Calculated properties

ZrTaAlC (P63mc) by revTPSS → unit cell volume 123.9 Å³, number of formula units Z 2